Simulation summary

Calculations on Sn₃O₄ (tritin tetroxide) (P4₂/mbc) with r²SCAN+rVV10 yield a volume of the unit cell of 460.3 Å³ and a number of formula units Z of 4. With r²SCAN+D3(BJ), we obtain for cubic potassium bismuthide (Fm3̄m) a volume of the unit cell of 611.9 Å³ and a number of formula units Z of 4. With PBE, we obtain for CsInZr₂O₆ (cesium indium zirconium oxide) (P4/mmm) a volume of the unit cell of 146.4 Å³ and a number of formula units Z of 1. With rigid-ion Morse (force field), we obtain for m-zirconia a volume of the unit cell (12 atoms) of 141.6 Å³ and a volume per atom of 11.80 Å³. With LDA, we obtain for Hg₂ZnS₂Se (I4̄m2) a volume of the unit cell of 281.1 Å³ and a number of formula units Z of 2. Calculations on monoclinic nickel diphosphide (C2/c) with HSE06 yield a volume of the unit cell (Z = 4) of 176.0 Å³. With r2SCAN, we obtain for LiSr₂IrO₆ (lithium strontium iridium oxide) (I4/m) a volume of the unit cell of 241.6 Å³ and a number of formula units Z of 2. With revTPSS, we obtain for the Zr-Pd-In compound ZrPd₂In (Fm3̄m) a volume of the unit cell (16 atoms) of 280.3 Å³ and a volume per atom of 17.52 Å³. With r2SCAN, we obtain for L12 AuPd3 (Pm-3m) a volume of the unit cell of 62.15 Å³, a number of formula units Z of 1 and a volume per atom of 15.54 Å³. Calculations on Mo₅O₁₄Cl₂ (P2₁) with r²SCAN+rVV10 yield a volume of the unit cell (Z = 2) of 622.9 Å³. With r2SCAN, we obtain for B2 YAu (Pm3̄m) a volume of the unit cell of 46.08 Å³, a number of atoms in the cell of 2 and a volume per atom of 23.04 Å³. Calculations on the Ti-Cu-Cd compound Ti₂CuCd (P4mm) with PBEsol yield a volume of the unit cell of 64.16 Å³ and a number of formula units Z of 1.